First-principles data

r²SCAN gives ordered Mg0.6Zn0.4Te (#119) (+0.75% uniaxial strain along [001]) an ε(0) of 8.6.
r²SCAN predicts that the Mg-Rh-Al compound MgRh3Al2 (#164) has a Rh–Al nearest-neighbor distance of 2.53 Å and a Mg–Rh nearest-neighbor distance of 2.60 Å.
HSE gives CrFeZnO4 spinel (#74) a high-frequency dielectric constant of 4.58, a RI of 2.14, a n_max − n_min of 0.007, a normal-incidence reflectivity from ε∞ of 0.132 and an electronic polarizability of 9.58 Å³ per formula unit.
r²SCAN gives Ca5Si2N6 (#12) an rms displacement of N along the a axis at 298 K of 0.080 Å, an rms displacement of N along the b axis at 298 K of 0.092 Å and an rms displacement of N along c at 298 K of 0.078 Å.
r2SCAN+rVV10 predicts that AgTl2BrCl3 (#38) has an average Bader volume of Tl of 29.9 Å^3, an average Bader volume of Ag of 21.8 Å^3, an average Bader volume of Br of 35.0 Å^3 and an average Bader volume of Cl of 29.6 Å^3.
r2SCAN+rVV10 gives GaLiPo2 (#122) a κph,a (300 K, r2SCAN BTE) of 1.86 W m⁻¹ K⁻¹, a κ_lat,b (300 K, BTE, r2SCAN) of 1.86 W m⁻¹ K⁻¹, a lattice thermal conductivity along [001] at 300 K obtained by solving the BTE with r2SCAN force constants of 2.10 W m⁻¹ K⁻¹, a cutoff MFP giving half of the total lattice thermal conductivity at 300 K by the BTE with the r2SCAN meta-GGA of 26.6 nm, an isotopically pure average lattice thermal conductivity at 300 K (r2SCAN, BTE) of 1.95 W m⁻¹ K⁻¹ and a 4-phonon to total scattering rate ratio for heat-carrying modes (phonon BTE, r2SCAN, 300 K) of 22.8 %.
GGA-PBEsol gives Ti2NbVSi4 (titanium niobium vanadium silicide) (#47) an E_form of -0.51 eV atom⁻¹.
r2SCAN+rVV10 predicts that the O-terminated PtCoO2(0001)–Cr(110) interface (remark: this method failed its lab check) has an interface separation energy of 4.76 J/m², an adhesion energy Wad (capped at twice the metal's surface energy) of 4.76 J/m² and an equilibrium wetting angle θeq of 59 °.
r²SCAN predicts that the V-Pd-Pt compound V4Pd5Pt4 (#87) has a cell volume per atom of 14.6 Å^3/atom.
r²SCAN predicts that MnBaSO (#11) has an E_form of -2.21 eV atom⁻¹.
r2SCAN+rVV10 with HSE06 band edges predicts that Pm-3m ScAl3(100) on Pm-3m Ca3PN(100), fit 2 (remark: this method failed a lab check: a barrier's change between two metals on one substrate) has an Ec − EF at the interface of 1.03 eV and an EF − Ev at the interface of 0.588 eV.
r²SCAN gives Sc2Se2S (#12) an average electron effective mass of 0.48 m_0.
r²SCAN gives the (131) surface of CoPN2 (Fdd2) (remark: may be polar) a surface energy per unit area of 0.92 J/m².
r2SCAN+SOC gives holes in the valence band of pyrophyllite dehydroxylate (Al2Si4O11) (remark: The holes are so heavy that they may hop rather than move in bands, which the calculation assumes) a thermoelectric power at 300 K and a carrier density of 1e+18 cm⁻³ of 690 μV K⁻¹, a thermoelectric power at 300 K and a carrier density of 1e+19 cm⁻³ of 492 μV K⁻¹, a thermoelectric power at 300 K and a carrier density of 1e+20 cm⁻³ of 294 μV K⁻¹ and a thermoelectric power at 300 K and a carrier density of 1e+21 cm⁻³ of 104 μV K⁻¹.
HSE predicts that RhAsSe (Pca21) has a theoretical Eg^dir of 2.03 eV and a theoretical SOC-corrected band gap of 1.46 eV.
r²SCAN gives the (10-11) surface of BiInO2 (P63/mmc) (ending in half a plane of In over O) a workfunction of 4.51 eV.
r2SCAN shifted to the HSE06 gap gives HoB12H12 (#15) (remark: 4f levels left out) a theoretical excess of the optical onset over the energy gap of 0.19 eV, a direct-transition absorption coefficient α(589 nm) of 5.1 per μm and an ideal solar conversion efficiency of a 0.5 micron thick PV cell without phonon-assisted absorption of 24.5 %.
r²SCAN gives the Hf-Fe-Ir-Zn compound HfFeIr4Zn2 (#123) an imaginary part of the interband dielectric function at 0.5 eV of 21, an imaginary part of the interband dielectric function at 0.75 eV of 18, an imaginary part of the interband dielectric function at 1 eV of 19, an imaginary part of the interband dielectric function at 1.25 eV of 23, an imaginary part of the interband dielectric function at 1.5 eV of 31 and an imaginary part of the interband dielectric function at 2 eV of 25.
HSE predicts that NaGaH3 (P21/c) has a theoretical Eg^dir of 4.63 eV and a theoretical SOC-corrected band gap of 4.34 eV.
r2SCAN+rVV10 with HSE06 band edges gives oxygen on the chlorine site in Cs2GeCl6 (#225) a 300 K emission peak width (FWHM) for capture of a VBM hole by the -1 charge state of 0.57 eV.
GGA-PBEsol predicts that the (111) face of Co8N (cobalt nitride) (#225) (12.3 Å film) has a magnetic moment per atom of 1.25 Bohr magnetons per atom.
r²SCAN predicts that Sr2La3Sn4 (P21/c) has an occupation n_5p per Sn atom of 3.3 and a mean energy of the filled tin 5p states measured from the Fermi level of -1.75 eV.
r²SCAN gives C14 Laves phase Cr2Ti (at 3 GPa) an a of 4.834 Å, a lattice parameter c of 7.746 Å, a density ρ of 6.435 g/cm³, a mean nearest-neighbour distance of 2.507 Å, a shortest Cr nearest-neighbour distance of 2.369 Å and a longest center-to-vertex distance in the Cr coordination polyhedron of 2.828 Å. Measurements on Cr2Ti (hexagonal, high-temperature form, P63/mmc) at ambient pressure find a = 4.9, c = 7.927 Å.
DD-RSH-CAM gives zinc-blende Si0.5Ge0.5 (+1.2% uniaxial strain along [001]) a theoretical minimum direct band gap of 2.293 eV.
B3LYP predicts that Cs2Ba3(P2O7)2 (P212121) (on the r2SCAN structure) has a theoretical Eg^dir of 6.90 eV.
r²SCAN gives the U-Ru-Al compound URu2Al10 (#63) an occupation n_3p per Al atom of 2.1 and a mean energy of the filled aluminum 3p states measured from the Fermi level of -3.94 eV.
rSCAN predicts that AlB3P3As (#6) has a harmonic mean of the directional hole effective masses of 0.356 m_0.
GGA-PBEsol predicts that Tl2Y2SSe3 (#156) has a bulk elastic modulus of 46 GPa.
r2SCAN+rVV10 with HSE06 band edges gives a bromine monovacancy in C8H12Br2O4 (#14) (in equilibrium with the phases into which the crystal would decompose) a charge-state +1 formation energy (EF at the VB maximum) of -0.70 eV, a charge-state 0 formation energy (EF at the VB maximum) of 1.11 eV and a charge-state -1 formation energy (EF at the VB maximum) of 5.50 eV.
r2SCAN+rVV10 gives Y2SnTe (yttrium tin telluride) (#123) an E_form of -1.28 eV atom⁻¹.
PET-MAD-S 1.6 (machine-learned potential) predicts that the Sc-Au-Al compound Sc2AuAl (#123) has an E_form of -0.67 eV atom⁻¹.
r²SCAN predicts that the Y-Rh-Pt-Ga compound Y2RhPt3Ga4 (#115) has a Pt–Ga nearest-neighbor distance of 2.45 Å, a Rh–Ga nearest-neighbor distance of 2.48 Å and an Y–Pt nearest-neighbor distance of 3.19 Å.